Simulation summary

According to r2SCAN+rVV10, a self-trapped electron polaron in triclinic Bi2S6O21 in P-1 has a hopping barrier of 1.53 eV.